r²SCAN+rVV10 run on GePdS [Pmn2_1, orthorhombic] finished: cell volume V = 105.1 Å³, number of atoms in the cell = 6
TM run on VWFe [P4/nmm] (remark: doubtful) finished: cell volume V = 80.72 Å³, number of atoms in the cell = 6
GFN1-xTB (tight binding) run on B3InN4 [P-43m, cubic] finished: unit cell volume = 65.62 Å³, number of atoms in the cell = 8, volume per atom = 8.203 Å³
r2SCAN run on IrPt4 [R-3m, rhombohedral] finished: unit-cell volume (hexagonal axes) = 226.1 Å³, number of formula units Z = 3
r2SCAN run on monoclinic BaBiO3 [C2/m, monoclinic] finished: unit cell volume = 331.4 Å³, number of atoms in the cell = 20, volume per atom = 16.57 Å³
r2SCAN run on ScVB4 [P6/mmm] finished: cell volume V (6 atoms) = 52.62 Å³
BEEF-vdW run on Pt2RhZn3 [P4/mmm, tetragonal] finished: unit-cell volume = 87.26 Å³, number of formula units Z = 1
PBEsol run on Br6Li2RbSb [R-3, rhombohedral] finished: conventional cell volume (hexagonal axes, 30 atoms) = 1003 Å³, volume per atom = 33.42 Å³
r2SCAN run on Ag3InGeO5 [P4/nmm] finished: unit cell volume = 272.8 Å³, number of atoms in the cell = 20
PBEsol run on Ga4PSb3 [P-43m, cubic] finished: volume of the conventional unit cell = 210.1 Å³, number of formula units Z = 1, volume per atom = 26.27 Å³
r²SCAN+U+rVV10 run on Fe3(PO4)(OH)6·3H2O [C2/m] finished: unit-cell volume (Z = 4) = 1009 Å³, volume per atom = 8.700 Å³
r2SCAN run on BeHf9Re4 [P6_3/mmc, hexagonal] finished: unit cell volume (Z = 2) = 534.8 Å³
PBE run on SrPbNi4O6 [Cmmm] finished: cell volume (24 atoms) = 331.3 Å³, volume per atom = 13.80 Å³
LDA run on Ge3SiSn2 [P3m1, trigonal] finished: volume of the conventional unit cell (6 atoms) = 154.6 Å³
TM run on CsI3K2 [P-3m1, trigonal] finished: volume of the unit cell (Z = 1) = 281.4 Å³
r²SCAN+rVV10 run on Sc5Pb3 [P63/mcm] finished: volume of the conventional unit cell = 383.4 Å³, number of atoms in the cell = 16